Computed values

orthorhombic ThAuAl$_2$ in Cmcm, spin-orbit: if heavy | Ziman's formula (on r2SCAN's electron-phonon coupling, with PBEsol's spin-orbit correction) | rise of the phonon-limited resistivity with temperature at 300 K 0.358 % per K
AlB2-type HfB$_2$, spin-orbit: if heavy | Ziman's formula (on r2SCAN's electron-phonon coupling, with PBEsol's spin-orbit correction) | rise of the phonon-limited resistivity with temperature at 300 K 0.500 % per K